When Ag₂ZnSiSe₃S in Cm is calculated with HSE06+D3, the average volume per atom is 22.4 Å³/atom. When nickel trialuminide in Pmmm is calculated with rev-vdW-DF2 (remark: doubtful), the mean Fermi velocity ⟨vF⟩ is 7.280 10⁵ m/s.